compound, space group, system, theory, result
ZnIn3AsSe4, #1, -, r2SCAN+rVV10 and r2SCAN, "strongest IR peak position 193 1/cm; highest infrared intensity among the vibrational modes 288 km/mol; summed IR intensity ΣI_IR 1621 km/mol; ω_LO,max 245 1/cm"
CrGeON, #129, -, r2SCAN+rVV10, mean atoms-in-molecules (AIM) charge on Cr 1.41 e; mean atoms-in-molecules (AIM) charge on Ge 1.31 e; mean atoms-in-molecules (AIM) charge on O -1.29 e; mean atoms-in-molecules (AIM) charge on N -1.44 e
BaAcFe2O5, #123, -, r2SCAN, B_0 139 GPa
Fe7Pt2Co5, #123, at a pressure of 6 GPa, r2SCAN, N(E) within ~0.4 eV of E_F 0.521 states/eV per atom; degree of spin polarisation around E_F -51.74 %; largest single-site spin moment (m_max) 3.061 μB